Rb4Hg3Cl10 [I4/mmm] / HSE06 / theoretical bandgap energy: 1.1 eV
tetragonal Ge3C [No. 115] / PBEsol / V/N: 17 Å³/atom
MgAl2TiO6 [R3], Co on Mg's site / r2SCAN with HSE06 band edges / PL FWHM (300 K, electron capture, initial charge +2): 0.59 eV
rhombohedral Ni3Cu [No. 166], (11-20) facet, thickness t = 7.4 Å / HSE06 / magnetization M: 0.6 Bohr magnetons per atom
MnP-type NiSi [No. 62] / r²SCAN / root-mean-square displacement of Ni along one axis at 0 K: 0.039 angstrom / root-mean-square displacement of Si along one axis at 0 K: 0.047 angstrom
triclinic Sr4ZrN4 [No. 2] / HSE06+SOC / undoped electrical conductivity over relaxation time along the best-conducting direction at 900 K: 0.00017 ×10¹⁸ per Ω m s / electrical conductivity divided by relaxation time (undoped, second-best conducting axis, 900 K): 0.00014 ×10¹⁸ per Ω m s / lowest principal conductivity over scattering time at 900 K without doping: 0.00011 ×10¹⁸ per Ω m s
K3OI(110) with a CoAl(110) overlayer / r2SCAN+rVV10 / minimum atom–atom distance between film and substrate: 3.17 angstrom / interface dipole barrier: 3.43 eV
cubic Sc4O [No. 221] / r²SCAN / bulk modulus: 84 GPa
Ni2MnTi3(PO4)6 [R3], at 300 K / r2SCAN+U / median mean free path of heat carriers: 28 nm / median group velocity vg of the heat carriers: 3.7 km/s / median heat-carrier lifetime: 5.9 ps
monoclinic LiAlAs2O7 [No. 5], absolute temperature 300 K / r²SCAN / median mean free path of heat carriers: 17 nm / median group velocity vg of the heat carriers: 3.4 km/s / median heat-carrier lifetime: 4.8 ps
SrRuOsO6 [P312] / r²SCAN / NV (300 K): 2.3e+19 cm^-3 / ΔE to next VB (same spin): 0.48 eV / depth of the opposite-spin valence-band top below the VBM: 0.67 eV
trigonal Sr3Nb6F20 [No. 164] / r²SCAN / V/N: 16 Å³/atom
rhombohedral CsBiS2 [No. 166] / PET-OMat-S (machine-learned potential) / ΔEf: -0.8 eV/atom
tetragonal Pt2VGa [No. 123] / r²SCAN / electron occupation of the 5d subshell per platinum atom: 8.9 / mean energy of the filled platinum 5d states measured from the Fermi level: -4.36 eV / electron occupation of the 3d subshell per vanadium atom: 3.8 / mean energy of the filled vanadium 3d states measured from the Fermi level: -1.81 eV / electron occupation of the 4s subshell per gallium atom: 1.0 / mean energy of the filled gallium 4s states measured from the Fermi level: -8.29 eV
IrAsO4 [C2/c] / HSE06 / theoretical bandgap energy: 0.0 eV
orthorhombic RhCu5 [No. 38] / AM05 (remark: doubtful: it includes the strain energy of another functional's geometry) / total-energy difference E − E_C2/m: 18.15 meV atom⁻¹